Calculated properties

| Formula | Space group | System | Functional | Remark | Result |
|---|---|---|---|---|---|
| Na₂PdN₄O₈ | Pna2₁, #33 | - | r2SCAN | - | bulk modulus 26 GPa |
| RbTl2Sn2 | I4/mmm | (213) surface | r²SCAN+rVV10 | - | surface energy 0.50 J/m² |
| LiY2Os | Fm-3m | - | r2SCAN | - | mean Bader basin volume (Li) 3.7 Å³; mean Bader basin volume (Y) 18.0 Å³; mean Bader basin volume (Os) 43.6 Å³ |
| ThOs2P2 | Pnma | (100) surface | r2SCAN | - | work function 4.75 eV |
| Ruddlesden–Popper Cd₂K₃F₇ | I4/mmm, #139 | - | r2SCAN | - | field gradient Vzz (Cd) -2.12 ×10²¹ V/m²; field gradient's asymmetry (Cd) 0.00 |
| hexagonal Ti₂InN(0001)/tetragonal TeO₂(100) interface | - | - | r²SCAN+rVV10 | - | shortest distance across 1.92 Å; interface dipole 0.74 eV |
| GaNi₂Sc₂ | C2/c, #15 | - | r2SCAN | - | interband ε2 (3 eV) 13; interband ε2 (5 eV) 8.4 |
| TiPSe | Immm, #71 | - | PET-OMat-S (machine-learned potential) | - | shear modulus (Hill average) 65.85 GPa; Young's modulus (Hill average) 162.4 GPa; Poisson's ratio (Hill average) 0.233; longitudinal speed of sound in a polycrystal 6.038 km/s; transverse speed of sound in a polycrystal 3.561 km/s; elastic Debye temperature 458.5 K |
| PtSc₃N | Cmcm, #63 | - | r2SCAN | - | nearest neighbours (Sc–N) 2.22 Å; nearest neighbours (Sc–Pt) 2.78 Å |
| ordered InSb₀.₇₅As₀.₂₅ | P4̄3m, #215 | - | HSE06 | without spin-orbit coupling | computed band gap 0.23 eV |
| CuSb₂Xe₄F₂₀ | I4̄, #82 | - | r²SCAN+rVV10 | - | site moments (Cu) 0.77 μB |
| AlPtNiMn | I4̄m2, #119 | - | r²SCAN with spin–orbit coupling | - | spin magnetisation 1.00 T |
| Rb2PbCe2S6 | C2/m | - | r²SCAN+rVV10 | - | electron density of states mass 22 m_e; effective density of conduction states at 300 K 2.6e+21 per cm³; distance to the next conduction band 0.00 eV; hole mass 4.4 m_e; hole density of states mass 7.2 m_e; effective density of valence states at 300 K 4.9e+20 per cm³ |
| GaReGe | I4mm, #107 | - | r2SCAN | - | energy above hull 35 meV/atom; cohesive energy 4.79 eV/atom; density 12.62 g/cm³; formation energy with spin-orbit coupling -0.010 eV/atom |
| Zn₂Cd₃TeSe₄ | Imm2, #44 | - | r²SCAN+rVV10 shifted to the HSE06 gap | - | refractive index at 589 nm (along a) 2.71; refractive index at 589 nm (along b) 2.87; refractive index at 589 nm (along c) 2.82 |
| NbGa₂O₅ | Pna2₁, #33 | - | r2SCAN | - | net moment 0.00 μB per atom |
| Mo3Co3Cu | R3m | - | PBEsol | - | density of states within about 0.2 eV of the Fermi level 1.082 states/eV per atom; spin polarisation near the Fermi level -5.09 %; largest spin moment on one atom 0.842 μB |
| Ir₄SrP₃ | P4/mmm, #123 | - | r2SCAN | - | density 11.62 g/cm³; mean distance to the nearest neighbour 2.458 Å; lattice constant a 3.951 Å; lattice constant c 8.694 Å; mean distance from the Ir site to its 4 nearest neighbours 2.384 Å |
| In₃Ag₄Sr₂ | Cmce, #64 | - | r2SCAN | - | electrons per atom (filled shells, Ag 4d) 9.8; band centre from the Fermi level (filled shells, Ag 4d) -5.08 eV; electrons per atom (filled shells, In 5s) 1.4; band centre from the Fermi level (filled shells, In 5s) -5.53 eV; electrons per atom (filled shells, In 5p) 2.7; band centre from the Fermi level (filled shells, In 5p) -2.33 eV |
| C10H12CuN8O | P-1 | - | r²SCAN+rVV10 shifted to the HSE06 gap | - | refractive index at long wavelengths 1.78; electronic permittivity 3.17; refractive index at 589 nm 1.83; birefringence at long wavelengths 0.393; birefringence at 589 nm 0.429; Abbe number 22 |
| PtNbTa₂ | P4₂/mmc, #131 | - | r2SCAN | - | states at the Fermi level per eV per atom of its element (Ta 5d) 1.15; states at the Fermi level per eV per atom of its element (Nb 4d) 1.44; states at the Fermi level per eV per atom of its element (Pt 5d) 0.62 |
| PdAlCrO6 | P42nm | - | r2SCAN | - | hole mass (in the ab plane) 0.69 m_e; hole mass (along c) 27 m_e |
| Mo₂InRbO₈ | P3̄m1, #164 | neutral vacant oxygen site (3-fold site), 36-atom cell | r2SCAN | - | mean outward shift of the defect site's first shell of neighbours -0.422 Å; largest shift of a host atom 0.850 Å |
| BiSnSr₂P | P2₁/m, #11 | - | r²SCAN+rVV10 | without LO-TO splitting | top optical phonon 297 cm⁻¹ |